Co₂In₂Ir₂MnTi [P4̄m2, no. 115] by r2SCAN => total magnetic moment per atom 0.7 μB/atom
skutterudite Ge₁₂LaPt₄, neutral Ge self-interstitial (Geᵢ), 34-atom host supercell, chemical potentials taken from the elemental phases by PBEsol => formation energy 1.1 eV
Au₂Ni₂Zn₃ [C2/m, no. 12] by r2SCAN => orbital-resolved DOS at EF for Ni 3d (eV⁻¹ per Ni atom) 0.80, orbital-resolved DOS at EF for Au 5d (eV⁻¹ per Au atom) 0.073, orbital-resolved DOS at EF for Zn 3d (eV⁻¹ per Zn atom) 0.009
CoSSb [Pbca, no. 61], Co vacancy (V_{Co}) by r²SCAN with HSE06 band edges (remark: further charges may be stable) => charge-state transition level (−1/0) referenced to the VBM 0.18 eV, charge-state transition level (−1/0) under the CBM 0.81 eV
MgPtRuSc [F4̄3m, no. 216] by r2SCAN => imaginary part of the interband dielectric function at 0.5 eV 47, imaginary part of the interband dielectric function at 0.75 eV 13, imaginary part of the interband dielectric function at 1 eV 13, imaginary part of the interband dielectric function at 1.25 eV 23, imaginary part of the interband dielectric function at 1.5 eV 23, imaginary part of the interband dielectric function at 2 eV 12
FeGeOS [Pca2₁, no. 29] by r2SCAN => electron effective mass along [001] 7.8 mₑ, me*[100] 11 mₑ, electron effective mass along b 21 mₑ
BaMn₂O₁₄P₄ [P1̄, no. 2], 300 K by r²SCAN+U => cubic anharmonic force as a percentage of the harmonic force at classical thermal displacements 13, four-phonon scattering as a percentage of all scattering of heat-carrying phonons 7, percent of lattice heat conduction due to interband phonon tunneling 9
fluoborite (BF₃Mg₃O₃), F vacancy (V_{F}) by r²SCAN with HSE06 band edges => 0–0 transition energy for hole capture starting from charge state 0 5.11 eV, reorganization energy for hole capture by the q = 0 defect 1.79 eV, average phonon energy for hole capture in charge state 0 61 meV, lower limit of the Huang-Rhys parameter for hole capture at q = 0 29.1, classical NMP hole-capture barrier (initial charge state 0) 1.55 eV, emission peak energy for radiative hole capture in charge state 0 3.33 eV